C26H24Cl2FeN8O10S2 (space group P-1)
functional: r²SCAN+rVV10
mean Bader effective charge QB of Cl: 3.29 e

CsCuAlF6 (space group Imma)
functional: r²SCAN+U
mean Bader effective charge QB of Cs: 0.95 e
mean Bader effective charge QB of Cu: 1.48 e
mean Bader effective charge QB of Al: 2.64 e
mean Bader effective charge QB of F: -0.85 e